At the MPB, on r2SCAN+rVV10 with the gap of HSE06 level, SnIrZrLi (space group F-43m, cubic) shows a min. pitch of two adjacent waveguides operating at 1550 nm of 859 nm.